Computed values

Formula  Space group  Theory  Conventional cell volume [Å³]  Number of atoms in the cell
Pd2Ni2SeSTe2  P3m1  PET-OMat-S (machine-learned potential)  145.8  8